{"compound": "O₁₃P₃V₃Zn", "space_group": "P2₁", "method": "r²SCAN+U", "unit cell volume (Z = 2) [Å³]": 481.6, "volume per atom [Å³]": 12.04}
{"compound": "SrCu2O4", "space_group": "I41/a", "method": "AM05", "unit cell volume [Å³]": 336.5, "number of formula units Z": 4}
{"compound": "Tl2PbCdSe4", "space_group": "C2", "method": "r²SCAN+rVV10", "unit cell volume [Å³]": 433.0, "number of atoms in the cell": 16, "volume per atom [Å³]": 27.06}
{"compound": "AgMgPO4", "space_group": "P-1", "method": "r2SCAN", "unit cell volume [Å³]": 325.1, "number of formula units Z": 4, "volume per atom [Å³]": 11.61}